Mg2Ti2Pt3 in R3m was studied in r2SCAN, where its onset of interband transitions equals 0.34 eV, its −Re(ε)/Im(ε) at a wavelength of 633 nm equals 0.29, its solar-weighted absorptance of an optically thick sample equals 41 %, its daylight transmittance of a 10 nm film equals 28 %, its width of the hyperbolic region equals 0.00 eV and its average imaginary part of the interband relative permittivity (800–2500 nm) equals 50.
Within r2SCAN+rVV10, β-gold monoselenide is found to have an onset of interband transitions of 0.90 eV, a solar-weighted absorptance of an optically thick sample of 56 %, a daylight transmittance of a 10 nm film of 27 %, a width of the hyperbolic region of 0.00 eV and an average imaginary part of the interband relative permittivity (800–2500 nm) of 5.3.
monoclinic PtGeSe in P2₁/c was studied in r2SCAN, where its onset of interband transitions equals 0.67 eV, its solar-weighted absorptance of an optically thick sample equals 53 %, its daylight transmittance of a 10 nm film equals 18 %, its width of the hyperbolic region equals 0.00 eV and its average imaginary part of the interband relative permittivity (800–2500 nm) equals 4.8.
trigonal YbAl₂Si₂O₈ in P-3c1 was studied in r2SCAN, where its onset of interband transitions equals 2.99 eV, its solar-weighted absorptance of an optically thick sample equals 94 %, its daylight transmittance of a 10 nm film equals 97 %, its width of the hyperbolic region equals 0.00 eV and its average imaginary part of the interband relative permittivity (800–2500 nm) equals 0.03.